DFT results

## tetragonal CrFeNbTa in P4mm
r2SCAN results
calculated Eg: 0.00 eV

## orthorhombic InMg2Zn in Pmmm
r2SCAN results
calculated Eg: 0.00 eV

## orthorhombic Co2TaY2 in Immm, +3% biaxial strain in the (001) plane
r2SCAN results
calculated Eg: 0.00 eV

## hexagonal As2Ba2Mg2O in P63/mmc, on the lattice of Ba2Mg2Sb2O
HSE06 results
calculated Eg: 1.54 eV

## orthorhombic AsPS3 in Ima2
HSE06 results
calculated Eg: 2.40 eV

## SrDy2CuO5 in Pnma
r2SCAN results
remark: 4f levels left out
calculated Eg: 1.64 eV

## Zr2Se3S3 in Pm
TASK results
calculated Eg: 1.31 eV

## trigonal GaIn2N3 in P-3m1
PBEsol results
calculated Eg: 0.43 eV